Calculated properties

RhPdTe (space group Pnma) | r2SCAN meta-GGA | shear modulus 33.3 GPa | Young's modulus 92.7 GPa | Poisson ratio 0.39 | density 10.2 g/cm³ | hydrostatic bulk modulus 139 GPa | universal anisotropy index 0.62
Pd8GeBi2 (space group Immm) | r2SCAN meta-GGA | nearest neighbours (Pd–Ge) 2.40 Å | nearest neighbours (Pd–Bi) 2.77 Å | nearest neighbours (Pd–Pd) 2.80 Å